Computed values

Ca4Ta2O9 (P-3c1), hole carriers; HSE06 + SOC (remark: The holes are so heavy that they may hop rather than move in bands, which the calculation assumes); peak τ-scaled power factor σS²/τ at 300 K 5.5 ×10¹⁰ W/(m K² s)
GdBrF2 (R-3m); r2SCAN+rVV10 shifted to the HSE06 gap; long-wavelength limit of the optical refractive index n∞ 1.75; ε∞ 3.07; refractive index at 589 nm 1.77; Δn (long-wavelength limit) 0.008; optical birefringence at 589 nm 0.009; constringence 58
CaBeSiO4 (Cc); r2SCAN, of the electrons alone, at long wavelengths; Δn 0.013; refractive index n 1.684
Ta6WMo5 (Immm); DFT-r2SCAN; ratio of absorption cross-section to particle volume for a small sphere suspended in water at wavelengths of 400 to 700 nm 14 μm²/μm³; ratio of absorption cross-section to particle volume for a small sphere suspended in water at wavelengths of 700 to 1350 nm 4.2 μm²/μm³
InCrO3 (R-3), 300 K; r2SCAN+U; median phonon mean free path for heat conduction 130 nm; κ-weighted median phonon speed 3.5 km s⁻¹; median τph (heat carriers) 30 ps
TbRh3Sn2 (P-3m1); DFT-PBEsol; mass density 11.05 g/cm^3; energy relative to competing phases 62 meV/atom; electronic DOS g(EF) 0.65 per eV per atom
D022 VAl3; MS2; magnetic moment per atom 0.00 μB/atom
TiFeCoGa (F-43m), electrons in the conduction band; HSE06 + SOC; Seebeck coefficient at 300 K and a carrier concentration of 1e+18 cm⁻³ -698 μV/K; Seebeck coefficient at 300 K and a carrier concentration of 1e+19 cm⁻³ -500 μV/K; Seebeck coefficient at 300 K and a carrier concentration of 1e+20 cm⁻³ -304 μV/K; Seebeck coefficient at 300 K and a carrier concentration of 1e+21 cm⁻³ -127 μV/K